Simulation summary

Within r2SCAN+rVV10, NaFeS2 (C2/m, no. 12) is found to have an n-type DOS effective mass of 8.7 mₑ, an effective density of states at the conduction band edge at 300 K of 6.4e+20 cm^-3, a CB1–CB2 separation within the CBM spin channel of 0.04 eV, a mh* of 2.0 mₑ, a DOS effective mass m*_DOS (holes) of 5.1 mₑ and an effective density of states in the valence band at 300 K of 2.9e+20 cm^-3. Sr2MgSn2 (C2/m) was studied in DFT (r2SCAN), where its optical absorption per unit volume of a small spherical particle in water between 400 and 700 nm equals 12 μm²/μm³ and its optical absorption per unit volume of a small spherical particle in water between 700 and 1350 nm equals 3.0 μm²/μm³.